We ran hybrid DFT (HSE06) on W2Mo2Si5Ge3 (#107) and found that its unit cell volume is 333.3 Å³ and its number of formula units Z is 2.
When CaNbB4 (#55) is calculated with DFT (r2SCAN), the volume of the conventional unit cell is 266.2 Å³ and the number of formula units Z is 4.
We ran r2SCAN+rVV10 on TaSnSe4 (#164) and found that its conventional cell volume (6 atoms) is 145.7 Å³.
We ran DFT (r2SCAN) on VRh3Pt12 (#123) and found that its unit cell volume (Z = 1) is 238.2 Å³.